DFT results

formula & space group & theory & remark & result \\
\hline
monoclinic C12 Cl8 N4 S2 & C2/m & r2SCAN+D3(BJ) & - & unit cell volume 868.4 Å³; number of formula units Z 2; volume per atom 16.70 Å³ \\
trigonal Al2 As1 P1 & P3m1 & PET-MAD-S 1.6 (machine-learned potential) & - & unit cell volume 86.94 Å³; number of formula units Z 1 \\
orthorhombic F1 Nb1 P1 & Cmmm & MACE-MPA-0 (machine-learned potential) & doubtful: it relaxed to a cell whose proportions differ from the given one's by over 8% & unit cell volume 199.0 Å³; number of atoms in the cell 12; volume per atom 16.58 Å³ \\
rhombohedral intermetallic VNb$_4$ & R-3m & r2SCAN+SOC & - & unit cell volume (hexagonal axes) 256.9 Å³; number of atoms in the cell 15 \\
bcc silver & - & DFT (PBEsol) & - & unit cell volume 33.55 Å³; number of atoms in the cell 2; volume per atom 16.78 Å³ \\
RhCo & P-3m1 & SevenNet-0 (machine-learned potential) & - & unit cell volume 75.78 Å³; number of formula units Z 3 \\
Nb3MoAl2B2 & P3m1 & TPSS & - & unit cell volume 119.1 Å³; number of atoms in the cell 8 \\
orthorhombic barium gold indium silicide BaAuIn$_2$Si & Fmm2 & r2SCAN meta-GGA & - & unit cell volume (Z = 4) 505.1 Å³ \\